{"compound": "Sc2HfGa9", "space_group": "P4/mmm", "method": "DFT (r2SCAN)", "elastic shear modulus [GPa]": 34.9, "modulus of elasticity in tension [GPa]": 92.6, "Poisson's ratio σ": 0.33, "volumetric mass density [g/cm³]": 7.35, "modulus of hydrostatic compression [GPa]": 89.6, "universal anisotropy": 0.30}
{"compound": "MgRhPt2", "space_group": "P4/mmm", "method": "DFT (r2SCAN)", "elastic shear modulus [GPa]": 91.1, "modulus of elasticity in tension [GPa]": 238, "Poisson's ratio σ": 0.31, "volumetric mass density [g/cm³]": 14.5, "modulus of hydrostatic compression [GPa]": 204, "universal anisotropy": 0.60}